Calculations on WNbS₂Te₂ (#156) with rev-vdW-DF2 yield a volume of the conventional unit cell of 138.0 Å³, a number of formula units Z of 1 and a volume per atom of 23.01 Å³. Calculations on ZnBa₂O₃ (#15) with r²SCAN yield a volume of the conventional unit cell of 836.7 Å³ and a number of atoms in the cell of 48. With PET-OMat-S (machine-learned potential), we obtain for BaSrZr2O6 (P4/mmm) a volume of the conventional unit cell of 148.6 Å³ and a number of formula units Z of 1. With GFN1-xTB (tight binding), we obtain for PbSi₃C₂Ge₂ (#156) a volume of the conventional unit cell (8 atoms) of 138.7 Å³ and a volume per atom of 17.33 Å³. With PBEsol, we obtain for AgAlSe₂ (silver aluminum diselenide) (#33) a volume of the conventional unit cell of 385.5 Å³, a number of formula units Z of 4 and a volume per atom of 24.09 Å³. With r²SCAN, we obtain for Pd₂Au₃ (#139) a volume of the conventional unit cell of 164.1 Å³ and a number of atoms in the cell of 10. With PBE, we obtain for HfC (hafnium monocarbide) (#194) a volume of the conventional unit cell of 59.46 Å³ and a number of atoms in the cell of 4. With r²SCAN+rVV10, we obtain for scheelite-type rubidium perrhenate a volume of the conventional unit cell of 433.2 Å³ and a number of formula units Z of 4. With r²SCAN, we obtain for Tutton salt Tl₂Mg(SeO₄)₂·6H₂O a volume of the conventional unit cell of 713.0 Å³, a number of atoms in the cell of 62 and a volume per atom of 11.50 Å³. With r²SCAN+rVV10, we obtain for BaSnS2 (Pmn21) a volume of the conventional unit cell (Z = 2) of 227.7 Å³. Calculations on Bi₂AlSr (#123) with r²SCAN+D4 yield a volume of the conventional unit cell (Z = 1) of 116.7 Å³. With LDA, we obtain for Ni₂PdPtSi₄ (#6) a volume of the conventional unit cell of 104.9 Å³ and a number of formula units Z of 1. With PBE, we obtain for Nb₄TaHfN₆ (#156) a volume of the conventional unit cell (12 atoms) of 133.0 Å³. With r²SCAN+U, we obtain for α-dimanganese trioxide (#61) a volume of the conventional unit cell (Z = 16) of 848.8 Å³. With r²SCAN+rVV10, we obtain for CdMg₂O₃ (#164) a volume of the conventional unit cell of 62.79 Å³, a number of atoms in the cell of 6 and a volume per atom of 10.47 Å³. With MACE-MPA-0+D3(BJ) (machine-learned potential), we obtain for SnTiSr₂O₆ (#25) a volume of the conventional unit cell (10 atoms) of 128.4 Å³ and a volume per atom of 12.84 Å³.